Computed values

Compound, Symmetry, Method, Unit-cell volume [Å³], Number of atoms in the cell, Volume per atom [Å³]
PtCu2Al, P4/mmm, BEEF-vdW, 54.44, 4, 13.61